DFT results

Ba2TiSi2O8 (P4bm) by r²SCAN (remark: signs depend on the cell's orientation) → Pockels coefficient r51 4.71 pm/V, Pockels coefficient r13 2.81 pm/V, Pockels coefficient r33 -0.63 pm/V
La2NiPtO6 (#12) by r2SCAN+U and HSE06 → high-frequency dielectric constant 5.38, lattice contribution to the static dielectric constant 14.3, refractive index n 2.32, birefringence 0.064, sub-bandgap reflectance 0.158, electronic contribution to the polarizability 17.6 Å³ per formula unit